Calculated properties

At the MS1 level, Zr2PdSi2 in Immm shows a calculated energy band gap of 0.0 eV.

At the r2SCAN level, La2Ag5Al5 in Pmmm shows an interband contribution to ε_2 at 0.5 eV of 34, an interband contribution to ε_2 at 0.75 eV of 18, an interband contribution to ε_2 at 1 eV of 16, an interband contribution to ε_2 at 1.25 eV of 19, an interband contribution to ε_2 at 1.5 eV of 25 and an interband contribution to ε_2 at 2 eV of 23.

At the r²SCAN+rVV10 level, trigonal SiO2(10-11) covered by tetragonal AgTaF6(102), lattice match 2 shows a smallest cross-interface atomic separation of 1.58 Å.

At the r²SCAN+rVV10 level, Li4CuAgSb2 in I-42d shows a modulus of rigidity of 33 GPa and a Young's modulus (Y) of 83 GPa.

According to r²SCAN+SOC, HfMnAs2 in P-3m1 has a magnetocrystalline anisotropy K of -1.21 MJ/m³, a magnetocrystalline anisotropy energy of -0.57 meV per magnetic atom and a spin-only saturation magnetization μ₀M_s of 0.63 T.

According to PBEsol, MgP2 in I4_122 has a harmonic average of the effective mass of holes over crystal directions of 0.304 m₀, a shear modulus (VRH average) of 20.75 GPa, a Young's modulus (Voigt–Reuss–Hill average) of 54.45 GPa, a C11 of 55.64 GPa, a C12 of 43.31 GPa and a C13 of 35.90 GPa.

At the r²SCAN+D3 level, GdB6 in Pm-3m shows an E_f of -0.5 eV/atom.

According to HSE06, Zn on N's site in Ca2ZnN2 in I4/mmm (remark: further charges may be stable) has a trap level E_t − E_v (+3/+1) of 0.57 eV, a trap depth E_c − E_t (+3/+1) of 1.08 eV, a trap level E_t − E_v (+1/0) of 1.20 eV and a trap depth E_c − E_t (+1/0) of 0.45 eV.

At the r²SCAN+U level, Gd2Mn2O7 in Fd-3m shows a hole effective density of states (Nv) at 300 K of 1.5e+20 per cm³, an energy separation to the next valence band of the same spin of 0.00 eV and an absolute VBM↑–VBM↓ separation of 0.25 eV.

At the r²SCAN+rVV10 level, K3Ce2ZrSe6 in C2/m shows a zz component of the Zr electric-field-gradient tensor in its principal axis system of 5.35 ×10²¹ V/m², an EFG asymmetry parameter η at the Zr site of 0.44, an unsigned quadrupole coupling constant (QCC) of Zr of 22.8 MHz and a frequency of the uppermost Zr NQR line of 6.60 MHz.

At the r2SCAN level, Zr3PN in Cmcm (remark: metallic, and in good metals electrons carry most of the heat) shows a bulk-to-shear modulus ratio of 1.69, a longitudinal sound velocity of 6.98 km/s, a sound velocity v_T (shear mode) of 4.02 km/s, an average speed of sound of 4.46 km/s, a Debye characteristic temperature of 526 K and a lower limit of lattice thermal conductivity of 1.3 W/(m K).

At the r2SCAN level, K4ScPu3O8 in R-3m shows a magnetization of 0.67 T.

At the r²SCAN+SOC level, electrons in monoclinic LiYO2 in P21/c shows a max. power factor/τ (T = 300 K) of 2.9 ×10¹⁰ W/(m K² s), a max. power factor/τ (T = 600 K) of 8.1 ×10¹⁰ W/(m K² s) and a max. power factor/τ (T = 900 K) of 14 ×10¹⁰ W/(m K² s).

At the HSE06 level, the Cu_Cd defect (site 5 of 7) in Cd7Se6Te in R3m (1 out of 21) (remark: doubtful: the cell isn't fully relaxed) shows a calculated max. energy gap near E_F of 0.882 eV, a calculated electronic gap between occupied and empty levels of 0.000 eV, a M_tot per cell of 0.000 Bohr magnetons and a maximum spin magnetic moment on a single atom of 0.090 Bohr magnetons.

According to r²SCAN+U+rVV10, MoI3 in P21/m has a distance to the convex hull of 375 meV per atom, a ρ_calc of 5.26 g/cm3 and an E_form (SOC) of -0.105 eV/atom. Experiment gives MoI3 (phase not stated) a formation enthalpy of -0.293 eV/atom.

According to r2SCAN, LaGa3Al in I4mm has a stiffness coefficient c11 of 78.5 GPa, a stiffness coefficient c12 of 71.3 GPa, a stiffness coefficient c13 of 58.1 GPa, a stiffness coefficient c33 of 122 GPa, a stiffness coefficient c44 of 53.0 GPa and a stiffness coefficient c66 of 30.7 GPa.